DFT results

Calculations on triclinic Ca2InS4 (space group P-1) with r2SCAN yield a single-crystal elastic constant C45 of -0.1 GPa, a single-crystal elastic constant C46 of -0.8 GPa and a single-crystal elastic constant C56 of 0.3 GPa.
With r2SCAN, we obtain for orthorhombic YCrB4 (space group Pbam) a single-crystal elastic constant C11 of 516 GPa, a single-crystal elastic constant C12 of 64.1 GPa, a single-crystal elastic constant C13 of 68.3 GPa, a single-crystal elastic constant C22 of 513 GPa, a single-crystal elastic constant C23 of 73.5 GPa and a single-crystal elastic constant C33 of 401 GPa.
Calculations on tetragonal La5CO4 (space group I4/m) with r2SCAN yield a single-crystal elastic constant C11 of 229 GPa, a single-crystal elastic constant C12 of 78.5 GPa, a single-crystal elastic constant C13 of 66.1 GPa, a single-crystal elastic constant C33 of 234 GPa, a single-crystal elastic constant C44 of 54.2 GPa and a single-crystal elastic constant C66 of 65.3 GPa.
Calculations on tetragonal zinc cadmium thiocyanate (space group I-4) with r2SCAN yield a single-crystal elastic constant C11 of 29.1 GPa, a single-crystal elastic constant C12 of 6.8 GPa, a single-crystal elastic constant C13 of 7.0 GPa, a single-crystal elastic constant C33 of 5.8 GPa, a single-crystal elastic constant C44 of 5.1 GPa and a single-crystal elastic constant C66 of 2.8 GPa.
Calculations on tetragonal NbAgGa2 (space group P4/mmm) with r2SCAN yield a single-crystal elastic constant C11 of 213 GPa, a single-crystal elastic constant C12 of 104 GPa, a single-crystal elastic constant C13 of 99.5 GPa, a single-crystal elastic constant C33 of 214 GPa, a single-crystal elastic constant C44 of 59.1 GPa and a single-crystal elastic constant C66 of 92.9 GPa.
Calculations on monoclinic LaMoBO6 (space group P2_1/c) with r2SCAN yield a single-crystal elastic constant C46 of 4.2 GPa.
Calculations on monoclinic KCr5S8 (space group C2/m) with r2SCAN yield a single-crystal elastic constant C44 of 39.6 GPa, a single-crystal elastic constant C55 of 35.4 GPa, a single-crystal elastic constant C66 of 40.8 GPa, a single-crystal elastic constant C15 of 4.8 GPa, a single-crystal elastic constant C25 of 7.5 GPa and a single-crystal elastic constant C35 of 15.4 GPa.
With r2SCAN, we obtain for orthorhombic Y2CoNi (space group Amm2) a single-crystal elastic constant C11 of 114 GPa, a single-crystal elastic constant C12 of 57.6 GPa, a single-crystal elastic constant C13 of 53.0 GPa, a single-crystal elastic constant C22 of 104 GPa, a single-crystal elastic constant C23 of 54.6 GPa and a single-crystal elastic constant C33 of 74.6 GPa.
Calculations on orthorhombic In4SeS3 (space group Pmn2_1) with r²SCAN+rVV10 (remark: elastically unstable) yield a single-crystal elastic constant C11 of 54.1 GPa, a single-crystal elastic constant C12 of 7.5 GPa, a single-crystal elastic constant C13 of 4.9 GPa, a single-crystal elastic constant C22 of 24.2 GPa, a single-crystal elastic constant C23 of 3.7 GPa and a single-crystal elastic constant C33 of 36.6 GPa.
Calculations on triclinic Cr8O21 (space group P-1) with r²SCAN+U yield a single-crystal elastic constant C11 of 69.1 GPa, a single-crystal elastic constant C12 of 21.1 GPa, a single-crystal elastic constant C13 of 18.6 GPa, a single-crystal elastic constant C22 of 118 GPa, a single-crystal elastic constant C23 of 6.9 GPa and a single-crystal elastic constant C33 of 30.8 GPa.
Calculations on monoclinic Sc4Mo2Ga3C3 (space group C2/c) with r2SCAN yield a single-crystal elastic constant C11 of 244 GPa, a single-crystal elastic constant C12 of 76.2 GPa, a single-crystal elastic constant C13 of 85.2 GPa, a single-crystal elastic constant C22 of 241 GPa, a single-crystal elastic constant C23 of 82.2 GPa and a single-crystal elastic constant C33 of 239 GPa.
With r²SCAN+rVV10, we obtain for monoclinic C10H15N5O4 (space group P2_1) a single-crystal elastic constant C46 of -7.2 GPa.
With r2SCAN, we obtain for Zr8C2N3 (space group C2/m) a single-crystal elastic constant C11 of 313 GPa, a single-crystal elastic constant C12 of 101 GPa, a single-crystal elastic constant C13 of 108 GPa, a single-crystal elastic constant C22 of 341 GPa, a single-crystal elastic constant C23 of 123 GPa and a single-crystal elastic constant C33 of 317 GPa.
With r²SCAN+rVV10, we obtain for ZrSe2Cl12 (space group Fdd2) a single-crystal elastic constant C11 of 24.3 GPa, a single-crystal elastic constant C12 of 4.2 GPa, a single-crystal elastic constant C13 of 7.9 GPa, a single-crystal elastic constant C22 of 30.3 GPa, a single-crystal elastic constant C23 of 9.1 GPa and a single-crystal elastic constant C33 of 24.4 GPa.
With r2SCAN, we obtain for triclinic copper(II) hexafluorotitanate (space group P-1) a single-crystal elastic constant C44 of 34.6 GPa, a single-crystal elastic constant C55 of 35.3 GPa, a single-crystal elastic constant C66 of 26.5 GPa, a single-crystal elastic constant C14 of 17.2 GPa, a single-crystal elastic constant C15 of -2.0 GPa and a single-crystal elastic constant C16 of 4.3 GPa.
With r2SCAN, we obtain for LaPtGaN (space group P4/nmm) a single-crystal elastic constant C11 of 173 GPa, a single-crystal elastic constant C12 of 111 GPa, a single-crystal elastic constant C13 of 106 GPa, a single-crystal elastic constant C33 of 250 GPa, a single-crystal elastic constant C44 of 63.9 GPa and a single-crystal elastic constant C66 of 77.8 GPa.
Calculations on cubic La6Mg23C (space group Fm-3m) with r2SCAN yield a single-crystal elastic constant C11 of 61.4 GPa, a single-crystal elastic constant C12 of 30.2 GPa and a single-crystal elastic constant C44 of 31.9 GPa.
With r²SCAN+rVV10, we obtain for monoclinic CdI3 (space group C2) a single-crystal elastic constant C44 of 8.7 GPa, a single-crystal elastic constant C55 of 6.2 GPa, a single-crystal elastic constant C66 of 5.4 GPa, a single-crystal elastic constant C15 of 8.5 GPa, a single-crystal elastic constant C25 of -1.1 GPa and a single-crystal elastic constant C35 of -0.7 GPa.
Calculations on Hf2TeS6 (space group C2/m) with r²SCAN+rVV10 yield a single-crystal elastic constant C46 of 23.7 GPa.
With r2SCAN, we obtain for orthorhombic Ta3Nb (space group Cmcm) a single-crystal elastic constant C44 of 55.8 GPa, a single-crystal elastic constant C55 of 57.7 GPa and a single-crystal elastic constant C66 of 61.2 GPa.
Calculations on tetragonal MgAl4 (space group I4/m) with r2SCAN yield a single-crystal elastic constant C11 of 117 GPa, a single-crystal elastic constant C12 of 50.0 GPa, a single-crystal elastic constant C13 of 62.5 GPa, a single-crystal elastic constant C33 of 110 GPa, a single-crystal elastic constant C44 of 45.0 GPa and a single-crystal elastic constant C66 of 36.9 GPa.
With r2SCAN, we obtain for monoclinic Mg3HfTi2N6 (space group C2/m) a single-crystal elastic constant C44 of 122 GPa, a single-crystal elastic constant C55 of 125 GPa, a single-crystal elastic constant C66 of 189 GPa, a single-crystal elastic constant C15 of 22.3 GPa, a single-crystal elastic constant C25 of -25.4 GPa and a single-crystal elastic constant C35 of -1.0 GPa.
Calculations on Gd5Sb3 (space group P63/mcm) with r²SCAN+rVV10 yield a single-crystal elastic constant C11 of 129 GPa, a single-crystal elastic constant C12 of 55.4 GPa, a single-crystal elastic constant C13 of 27.7 GPa, a single-crystal elastic constant C33 of 119 GPa and a single-crystal elastic constant C44 of 29.0 GPa.
Calculations on monoclinic Cd5(BO3)3F (space group Cm) with r2SCAN yield a single-crystal elastic constant C44 of 18.3 GPa, a single-crystal elastic constant C55 of 33.6 GPa, a single-crystal elastic constant C66 of 39.6 GPa, a single-crystal elastic constant C15 of 12.9 GPa, a single-crystal elastic constant C25 of 6.0 GPa and a single-crystal elastic constant C35 of 5.9 GPa.